DFT results

LiSiBO4 (I-4) was studied in DFT (r2SCAN), where its elastic modulus c16 equals -3.6 GPa.